Computed values

Pd2AgSn (No. 225) was studied in PBEsol+DMFT, where its Sommerfeld parameter γ equals 3.280 mJ/(mol K²).
TcCl3 (C2/m) was studied in PBEsol+DMFT, where its Sommerfeld parameter γ equals 32.516 mJ/(mol K²).